Compound, Symmetry, Method, Conventional cell volume [Å³], Number of atoms in the cell
Zr2Co3Cu4, Fmmm, r²SCAN, 483.8, 36